Calculated properties

crystal, space group, functional, isochoric specific heat at 298 K [J/(g K)]
yttrium chromium sulfide Y3CrS6, Pnnm, r2SCAN, 0.443
Mn2VO3(PO4), Cm, r²SCAN+U, 0.640
Na3Sr3GaP4, P63mc, r²SCAN+rVV10, 0.491
HgAg2GeS4, Pc, r2SCAN, 0.298
Ba3As2O, Pbam, r²SCAN+rVV10, 0.248
indium aluminum nitride InAl3N4, Cm, r2SCAN, 0.516
tetragonal barium tin tetrafluoride, -, r²SCAN+rVV10, 0.411
zinc scandium chromium oxide ZnScCrO4, Imma, r²SCAN+U, 0.578
Bi2Ge3O9, P63/m, r2SCAN, 0.337
strontium manganese fluoride Sr4MnF10, I4/m, r²SCAN+U, 0.567
manganese palladium oxide MnPd3O8, R-3m, r2SCAN, 0.417
magnesium beryllium selenide MgBeSe2, Cm, r2SCAN, 0.453